Calculated properties

Task: estimate the DFT (r2SCAN) result for MnTa$_8$ (space group I4/mmm).
Answer: μ_0M_s 0.13 T and spin polarization at the Fermi level -17 %

Task: estimate the DFT (r2SCAN) result for Ga$_2$Rh$_4$NiSc (space group P4/mmm).
Answer: 3d-projected local density of states at the Fermi level per eV per scandium atom 0.10, 3d-projected local density of states at the Fermi level per eV per nickel atom 0.60, 4d-projected local density of states at the Fermi level per eV per rhodium atom 0.29, 4s-projected local density of states at the Fermi level per eV per gallium atom 0.005 and 4p-projected local density of states at the Fermi level per eV per gallium atom 0.065

Q: What does DFT (r2SCAN) give for a neutral zinc-site vacancy (V$_{Zn}$) in Zn$_4$B$_6$O$_{13}$ (space group I$\bar{4}$3m) (Zn-rich chemical potentials)?
A: The unrelaxed formation energy E$_f$ is 7.24 eV and the Δμ$_{tot}$ is 2 μ_B.

Q: What does DFT (r2SCAN) give for Zr$_3$Ca$_2$O$_8$ (space group C2/m)?
A: The calcium phonon band centre is 210 cm-1, the zirconium phonon band centre is 226 cm-1 and the oxygen phonon band centre is 421 cm-1.

Q: What does r2SCAN with HSE06 band edges give for potassium on the silicon site (K$_{Si}$) in 4H-silicon carbide (2a site (0, 0, 0), most favorable growth conditions for the defect)?
A: The formation energy for E$_F$ in the middle of the band gap is 9.22 eV.

Q: What does hybrid DFT (HSE06) give for UBaTlBr$_6$ (space group P$\bar{3}$1c)?
A: The max abs(m) in U atomic spheres is 2.79 μ_B.

Q: What does r2SCAN+rVV10 give for stannite SnCdAg$_2$S$_4$?
A: The silver phonon band centre is 68 cm-1, the cadmium phonon band centre is 94 cm-1, the tin phonon band centre is 142 cm-1 and the sulfur phonon band centre is 248 cm-1.

Q: What does r2SCAN with HSE06 band edges give for lanthanum on the strontium site (La$_{Sr}$) in Aurivillius-phase strontium bismuth tantalate (space group Cmc2$_1$) (remark: further charges may be stable)?
A: The charge-state transition level (+1/0) referenced to the VBM is 3.75 eV and the charge-state transition level (+1/0) under the CBM is 0.00 eV.

Task: estimate the DFT (r2SCAN) result for Sc5Cu2Ga5 (space group C2/m).
Answer: V/N 18 Å^3/atom

Task: estimate the DFT (r2SCAN) result for ZnAu$_3$Ba$_6$ (space group P2$_1$/m).
Answer: energy above the convex hull 52 meV/atom, cohesive energy E$_c$ 2.88 eV/atom, theoretical density 5.82 g cm⁻³ and E$_{form}$ (SOC) -0.482 eV/atom

Task: estimate the DFT (r2SCAN) result for YCo6Sn6 (space group P6/mmm).
Answer: principal EFG component V$_{zz}$ at the Y site -2.46 ×10²¹ V/m², (V$_{xx}$ − V$_{yy}$)/V$_{zz}$ at the Y site 0.00, principal EFG component V$_{zz}$ at the Co site 5.43 ×10²¹ V/m², (V$_{xx}$ − V$_{yy}$)/V$_{zz}$ at the Co site 0.88, magnitude of C$_Q$(Co) 55.2 MHz and highest Co NQR frequency 10.8 MHz

Task: estimate the r2SCAN+U shifted to the HSE06 gap result for CoK$_2$Cl$_4$F$_2$ (space group C2/m).
Answer: n$_∞$ 1.93, ε$_∞$ 3.73, index of refraction at 589 nm 2.25, long-wavelength birefringence 0.370, birefringence at 589 nm 0.751 and absorption threshold for vertical transitions at α = 1 μm⁻¹ 1.96 eV

Task: estimate the DFT (r2SCAN) result for Hf$_2$ULi$_2$Se$_6$ (space group C2/m).
Answer: principal EFG component V$_{zz}$ at the Li site 0.03 ×10²¹ V/m², principal EFG component V$_{zz}$ at the Hf site -4.85 ×10²¹ V/m², (V$_{xx}$ − V$_{yy}$)/V$_{zz}$ at the Hf site 0.41, magnitude of C$_Q$(Hf) 395 MHz and highest Hf NQR frequency 83.2 MHz

Task: estimate the DFT (r2SCAN) result for Mn$_3$ScSi (space group C2/m).
Answer: magnetic moment per atom 0.0 μB per atom

Q: What does hybrid DFT (HSE06) give for fluorine on the oxygen site (F$_{O}$) in α-strontium metasilicate (space group C2/c) (8f (0.22, 0.41, 0.38))?
A: The charge-state transition level (+1/-1) referenced to the VBM is 5.02 eV and the charge-state transition level (+1/-1) under the CBM is 1.40 eV.

Q: What does r2SCAN+U+rVV10 give for Mn$_2$NiO$_8$ (space group P$\bar{3}$)?
A: The average on-site harmonic force constant for nickel is 203 N/m, the average on-site harmonic force constant for manganese is 1082 N/m and the average on-site harmonic force constant for oxygen is 288 N/m.